HfO2 (Pca21), Sr on Hf's site next to Ta on Hf's site
functional: HSE
binding energy (positive if they attract) (Fermi level at mid-gap): 0.53 eV
binding energy (positive if they attract) (between neutral defects): 3.73 eV

Si-I, Te_Si–In_Si pair
functional: HSE
binding energy (positive if they attract) (In_Si(-1) + Te_Si(+2) → In_Si–Te_Si(+1)): 1.35 eV
binding energy (positive if they attract) (In_Si(-1) + Te_Si(+1) → In_Si–Te_Si(0)): 1.02 eV